Simulation summary

With PET-MAD-S 1.6 (machine-learned potential), we obtain for HfZrSi4C6 (space group Cm) a lowest optical phonon at the zone centre (negative if imaginary) of 115.6 cm⁻¹.
With r²SCAN, we obtain for Cu4TiSe4 (space group I-42m) (remark: signs depend on the cell's orientation) an ions' part of the Pockels coefficient (r63) of -0.70 pm/V and an ions' part of the Pockels coefficient (r41) of -1.03 pm/V.